DFT results

crystal; symmetry; theory; remark; result
CaAlO(BO3); Ccc2; DFT (r2SCAN); -; unit-cell volume (Z = 8) 723.5 Å³
TcAuAl2; P4/mmm; DFT (r2SCAN); -; unit-cell volume (4 atoms) 57.96 Å³
HfN2Sc; P6_3/mmc; r²SCAN+rVV10; -; "unit-cell volume 90.96 Å³; number of formula units Z 2; volume per atom 11.37 Å³"
Ag2GaInZn2; Pm; MACE-MPA-0 (machine-learned potential); doubtful: it relaxed to a cell whose proportions differ from the given one's by over 8%; "unit-cell volume 110.6 Å³; number of formula units Z 1; volume per atom 18.43 Å³"